## CsNaTiO$_3$ (cesium sodium titanium oxide) [Cmcm], $\mathrm{Br_{O}}$ (6-fold site), 1/24 substitution
DD-r2SCANH results
remark: doubtful
theoretical largest gap near E$_F$: 3.966 eV